{"formula": "Ta4CoSi", "sg": "P4/mcc", "xc": "r2SCAN", "net magnetic moment per formula unit [μB]": 0.00}
{"formula": "Pt3Sn2Bi2", "sg": "P6_3/mmc", "xc": "r2SCAN", "net magnetic moment per formula unit [μB]": 0.00}
{"formula": "Cu(IO3)3", "sg": "R-3", "xc": "r²SCAN+rVV10", "remark": "the magnetic order is undecided", "net magnetic moment per formula unit [μB]": 2.00}
{"formula": "Fe2CoB2", "sg": "P4/mbm", "xc": "r2SCAN", "net magnetic moment per formula unit [μB]": 6.23}
{"formula": "Cr2Te3", "sg": "R-3", "xc": "PBEsol", "net magnetic moment per formula unit [μB]": 6.04}
{"formula": "KLiZnO2", "sg": "I-4m2", "xc": "HSE06", "net magnetic moment per formula unit [μB]": 0.00}
{"formula": "alpha-SnSe", "sg": "Pnma", "xc": "rev-vdW-DF2", "net magnetic moment per formula unit [μB]": 0.00}
{"formula": "LiMnPO4", "sg": "Pnma", "xc": "PBE+D3", "remark": "D3 may have made this false; in its own antiferromagnetic order", "net magnetic moment per formula unit [μB]": 0.00}
{"formula": "AuAlTe2", "sg": "I-42d", "xc": "HSE06+D3", "net magnetic moment per formula unit [μB]": 0.00}
{"formula": "PaI2Br2", "sg": "Cmmm", "xc": "r²SCAN+rVV10", "net magnetic moment per formula unit [μB]": 1.0}
{"formula": "body-centered cubic Ag3PO4", "xc": "r2SCAN", "net magnetic moment per formula unit [μB]": 0.00}
{"formula": "eta-carbide Nb3Cr3C", "xc": "r2SCAN", "net magnetic moment per formula unit [μB]": 0.00}
{"formula": "CrW2O6", "sg": "P3", "xc": "r²SCAN+U", "net magnetic moment per formula unit [μB]": 6.00}
{"formula": "NiTa2F12", "sg": "P-1", "xc": "r2SCAN", "net magnetic moment per formula unit [μB]": 2.00}
{"formula": "rutile-type ZrO2", "sg": "P42/mnm", "xc": "r²SCAN+rVV10", "net magnetic moment per formula unit [μB]": 0.00}
{"formula": "NaU2Cl6", "sg": "P-3", "xc": "r2SCAN", "remark": "the magnetic order is undecided", "net magnetic moment per formula unit [μB]": 7.00}
{"formula": "ZrVO4", "sg": "P2/c", "xc": "r²SCAN+rVV10", "remark": "the magnetic order is undecided", "net magnetic moment per formula unit [μB]": 1.00}
{"formula": "NiAuB", "sg": "P-3m1", "xc": "r2SCAN", "net magnetic moment per formula unit [μB]": 0.00}
{"formula": "YNiO3", "sg": "P1", "xc": "r2SCAN", "net magnetic moment per formula unit [μB]": 0.33}
{"formula": "MgLa2CoO6", "sg": "R-3", "xc": "PBEsol", "remark": "other calculations of this phase find no net moment", "net magnetic moment per formula unit [μB]": 1.0}
{"formula": "RbHgF3", "sg": "P63cm", "xc": "HSE06", "net magnetic moment per formula unit [μB]": 0.00}
{"formula": "Cd3IrO6", "sg": "R-3", "xc": "r2SCAN", "net magnetic moment per formula unit [μB]": 0.00}
{"formula": "CsNa5Bi2", "sg": "Immm", "xc": "r²SCAN+rVV10", "net magnetic moment per formula unit [μB]": 0.00}
{"formula": "K2Ba2Zr2Nb10O17F2", "sg": "I4/mmm", "xc": "r2SCAN", "net magnetic moment per formula unit [μB]": 0.00}
{"formula": "FeCoB2", "sg": "Amm2", "xc": "PBEsol", "remark": "other calculations of this phase find no net moment", "net magnetic moment per formula unit [μB]": 0.82}
{"formula": "TiCr2B4", "sg": "Immm", "xc": "r2SCAN", "net magnetic moment per formula unit [μB]": 0.00}
{"formula": "cubic LaCoO3", "sg": "Pm-3m", "xc": "HLE17", "remark": "doubtful; other calculations of this phase find no net moment", "net magnetic moment per formula unit [μB]": 1.59}
{"formula": "HfZrVS6", "sg": "P3m1", "xc": "r²SCAN+rVV10", "remark": "another spin order may be lower", "net magnetic moment per formula unit [μB]": 1.01}
{"formula": "CrPt5", "sg": "Cmmm", "xc": "r2SCAN", "net magnetic moment per formula unit [μB]": 0.00}
{"formula": "PtCo5Ni4", "sg": "P3m1", "xc": "PBEsol", "remark": "another spin order may be lower", "net magnetic moment per formula unit [μB]": 10.93}
{"formula": "U2SbN2", "sg": "I4/mmm", "xc": "rVV10", "net magnetic moment per formula unit [μB]": 3.00}
{"formula": "NbAs2S2", "sg": "R-3m", "xc": "r²SCAN+D3", "net magnetic moment per formula unit [μB]": 0.00}